Simulation summary

According to PBEsol+DMFT, Fe2PdB2 [P4/mbm] has a linear specific heat coefficient γ of 59.15 mJ/(mol K²). At the r²SCAN level, BaMgZn [P21/c] shows an energy above hull (E_hull) of 43 meV per atom, a cohesion energy of 1.86 eV/atom, a DOS at E_F of 0.63 per eV per atom, an unenhanced Sommerfeld coefficient γ of 4.47 mJ/(mol K²) and a calculated density of 4.00 g/cc. According to PBEsol+DMFT, PtPdSe4 [C2/m] has a linear specific heat coefficient γ of 5.490 mJ/(mol K²). According to r²SCAN, FeRuRh2 [P4/mmm] has an energy above hull (E_hull) of 96 meV per atom, a cohesion energy of 5.49 eV/atom, a DOS at E_F of 0.72 per eV per atom, an unenhanced Sommerfeld coefficient γ of 6.84 mJ/(mol K²) and a calculated density of 11.29 g/cc. According to r²SCAN, PdPt6Sb2 [Immm] has an energy above hull (E_hull) of 115 meV per atom, a cohesion energy of 4.95 eV/atom, a DOS at E_F of 0.56 per eV per atom, an unenhanced Sommerfeld coefficient γ of 11.79 mJ/(mol K²), a calculated density of 16.11 g/cc and a ΔH_f (incl. SOC) of -0.104 eV/atom. According to r2SCAN, harmonic, K2NiF4-type Ca2SiO4 [I4/mmm] has an upper-to-lower edge frequency ratio of the lowest phonon band gap (r2SCAN, 1 if no gap) of 1, a phonon zero-point energy computed with the r2SCAN functional of 75.1 meV per atom and a r2SCAN vibrational entropy at 298 K of 107.8 J/(mol K). Measurements on Ca2SiO4 (phase not stated) find a standard entropy of 128 J/(mol K) (298 K). At the r²SCAN level, Ni6GeS2 [I4mm] shows an energy above hull (E_hull) of 42 meV per atom, a cohesion energy of 4.50 eV/atom, a DOS at E_F of 0.49 per eV per atom, an unenhanced Sommerfeld coefficient γ of 10.35 mJ/(mol K²) and a calculated density of 7.36 g/cc. At the r²SCAN level, BaCu5Ga2 [Immm] shows an energy above hull (E_hull) of 178 meV per atom, a cohesion energy of 3.44 eV/atom, a DOS at E_F of 0.45 per eV per atom, an unenhanced Sommerfeld coefficient γ of 8.40 mJ/(mol K²) and a calculated density of 7.18 g/cc. According to r²SCAN, KNb(PO4)2 [C2/c] has a C_V,m at 50 K of 38 J/(mol K), a C_V,m at 100 K of 88 J/(mol K), a C_V,m at 200 K of 157 J/(mol K), a C_V,m at 298 K of 200 J/(mol K), a C_V,m at 600 K of 260 J/(mol K) and a C_V,m at 1000 K of 283 J/(mol K). According to PBEsol+DMFT, NbWB2 [P-1] has a linear specific heat coefficient γ of 4.188 mJ/(mol K²). At the r²SCAN level, KNiPu2S4 [Cmcm] shows an energy above hull (E_hull) of 10 meV per atom, a cohesion energy of 4.71 eV/atom, a DOS at E_F of 0.34 per eV per atom, an unenhanced Sommerfeld coefficient γ of 6.48 mJ/(mol K²), a calculated density of 6.32 g/cc and a ΔH_f (incl. SOC) of -1.712 eV/atom. According to PET-MAD, harmonic, on a structure that the potential relaxed and DFT didn't, CuSnP [P-3m1] has an edge ratio ν_high/ν_low of the lowest-lying vibrational band gap predicted by an ML potential (1 for a gapless spectrum) of 1, a vibrational zero-point energy calculated with a machine learning force field of 28.2 meV per atom and a harmonic lattice entropy at 298 K from ML force field phonons of 113.1 J/(mol K). According to r²SCAN, Y6Cu5Ag [Cmmm] has an energy above hull (E_hull) of 24 meV per atom, a cohesion energy of 4.15 eV/atom, a DOS at E_F of 0.54 per eV per atom, an unenhanced Sommerfeld coefficient γ of 15.2 mJ/(mol K²) and a calculated density of 6.23 g/cc. According to PBEsol+DMFT, TiCo [Pm-3m] (-2% biaxial strain in the (110) plane) has a linear specific heat coefficient γ of 9.172 mJ/(mol K²). According to a learned potential, harmonic, on a structure that the potential relaxed and DFT didn't, Sr2SnO4 [Pbam] has an edge ratio ν_high/ν_low of the lowest-lying vibrational band gap predicted by an ML potential (1 for a gapless spectrum) of 1, a vibrational zero-point energy calculated with a machine learning force field of 56.6 meV per atom and a harmonic lattice entropy at 298 K from ML force field phonons of 152.6 J/(mol K). According to r²SCAN, CoPdP [P4/nmm] has a C_V,m at 50 K of 15.9 J/(mol K), a C_V,m at 100 K of 36.3 J/(mol K), a C_V,m at 200 K of 58.2 J/(mol K), a C_V,m at 298 K of 66.0 J/(mol K), a C_V,m at 600 K of 72.6 J/(mol K) and a C_V,m at 1000 K of 74.1 J/(mol K).